{"compound": "Ba2Hf3S8", "space_group": "C2/m, no. 12", "method": "GLLB-SC", "remark": "doubtful", "orientationally averaged effective hole mass (harmonic average) [m₀]": 1.660}
{"compound": "Cu2GaAlO4", "space_group": "I-4, no. 82", "method": "SevenNet-0 (machine-learned potential)", "V/N [Å^3/atom]": 11.7}
{"compound": "CaAgSb", "space_group": "P63mc", "method": "r2SCAN+rVV10", "electric field gradient Vzz at Sb [×10²¹ V/m²]": -0.87, "EFG asymmetry parameter η at the Sb site": 0.00, "Sb quadrupolar coupling magnitude [MHz]": 11.4, "highest ν_NQR(Sb) [MHz]": 3.41}
{"compound": "ScZr2Au3", "space_group": "Cmmm, no. 65", "method": "r2SCAN meta-GGA", "elastic constant C44 [GPa]": 31.1, "elastic constant C55 [GPa]": 31.5, "elastic constant C66 [GPa]": 22.9}
{"compound": "Hf2Pt2InBi", "space_group": "I-42d, no. 122", "method": "r2SCAN meta-GGA", "mean phonon frequency ⟨ω⟩ for Hf atoms [cm⁻¹]": 124, "mean phonon frequency ⟨ω⟩ for Pt atoms [cm⁻¹]": 121, "mean phonon frequency ⟨ω⟩ for In atoms [cm⁻¹]": 144, "mean phonon frequency ⟨ω⟩ for Bi atoms [cm⁻¹]": 113}
{"compound": "AgC2N2H4S", "space_group": "P-1, no. 2", "system": "neutral hydrogen vacancy defect (site 1 of 4), periodic cell with 60 atoms", "method": "DFT-LDA", "calculated widest band gap in the vicinity of the Fermi level [eV]": 2.590, "calculated HOMO-LUMO energy gap ΔEHL [eV]": 0.245}
{"compound": "La3ScAl2O9", "space_group": "P-3m1", "method": "r2SCAN meta-GGA", "remark": "has imaginary modes; without LO-TO splitting", "maximum zone-center phonon frequency (no LO-TO splitting) [cm⁻¹]": 822}
{"compound": "BaxCa1−xWO4 (x = 0.1)", "space_group": "I41/a, no. 88", "system": "chemically disordered alloy", "method": "r2SCAN meta-GGA", "formation energy [eV/atom]": -2.87}